r2SCAN run on CaIn2O4 [Cmcm] finished: minimum In–O interatomic distance = 2.09 Å, minimum Ca–O interatomic distance = 2.29 Å